Simulation summary

According to r2SCAN meta-GGA, CaScAu2Si2 (space group P-6m2) has an energy above the convex hull of 11 meV/atom, a cohesive energy Ec of 4.48 eV atom⁻¹, a Fermi-level density of states of 0.45 per eV per atom, a band-structure Sommerfeld coefficient γ_band of 6.36 mJ/(mol K²), a ρ_calc of 7.69 g cm⁻³ and a formation energy with SOC of -0.792 eV atom⁻¹. At the r2SCAN meta-GGA level, AgCu4 (space group Pmmn, No. 59) shows an energy above the convex hull of 54 meV/atom, a cohesive energy Ec of 3.64 eV atom⁻¹, a Fermi-level density of states of 0.27 per eV per atom, a band-structure Sommerfeld coefficient γ_band of 3.25 mJ/(mol K²) and a ρ_calc of 9.47 g cm⁻³. According to r2SCAN meta-GGA, SrMg4In8 (space group I4/mmm) has an energy above the convex hull of 26 meV/atom, a cohesive energy Ec of 2.35 eV atom⁻¹, a Fermi-level density of states of 0.38 per eV per atom, a band-structure Sommerfeld coefficient γ_band of 11.6 mJ/(mol K²) and a ρ_calc of 5.59 g cm⁻³. According to r2SCAN meta-GGA, LaRhPtIn (space group P-6m2) has an energy above the convex hull of 63 meV/atom, a cohesive energy Ec of 5.21 eV atom⁻¹, a Fermi-level density of states of 0.50 per eV per atom, a band-structure Sommerfeld coefficient γ_band of 4.76 mJ/(mol K²), a ρ_calc of 10.64 g cm⁻³ and a formation energy with SOC of -0.826 eV atom⁻¹. According to r2SCAN meta-GGA, IrCo3 (space group Pnma, No. 62) has an energy above the convex hull of 15 meV/atom, a cohesive energy Ec of 5.31 eV atom⁻¹, a Fermi-level density of states of 0.74 per eV per atom, a band-structure Sommerfeld coefficient γ_band of 7.00 mJ/(mol K²), a ρ_calc of 12.94 g cm⁻³ and a formation energy with SOC of 0.011 eV atom⁻¹. According to r2SCAN meta-GGA, Sn2Sc2La2O (space group I4/mmm, No. 139) has an energy above the convex hull of 0.0 meV/atom, a cohesive energy Ec of 5.20 eV atom⁻¹, a Fermi-level density of states of 0.33 per eV per atom, a band-structure Sommerfeld coefficient γ_band of 5.39 mJ/(mol K²), a ρ_calc of 6.03 g cm⁻³ and a formation energy with SOC of -1.588 eV atom⁻¹. At the r2SCAN meta-GGA level, LaZrPd2 (space group P4/mmm) shows an energy above the convex hull of 84 meV/atom, a cohesive energy Ec of 5.13 eV atom⁻¹, a Fermi-level density of states of 0.84 per eV per atom, a band-structure Sommerfeld coefficient γ_band of 7.96 mJ/(mol K²) and a ρ_calc of 8.54 g cm⁻³. At the r2SCAN+rVV10 level, MgBaSb2 (space group I4/mmm, No. 139) shows an energy above the convex hull of 8 meV/atom, a cohesive energy Ec of 3.34 eV atom⁻¹, a Fermi-level density of states of 0.16 per eV per atom, a band-structure Sommerfeld coefficient γ_band of 1.52 mJ/(mol K²), a ρ_calc of 5.25 g cm⁻³ and a formation energy with SOC of -0.932 eV atom⁻¹.